When NdPdBi (space group F-43m) is calculated with r2SCAN+rVV10, the elastic constant C11 is 146 GPa, the elastic constant C12 is 55.1 GPa and the elastic constant C44 is 38.9 GPa. When Sc4PTe2Se (space group P2/m, #10) is calculated with r2SCAN, the elastic constant C46 is 17.3 GPa.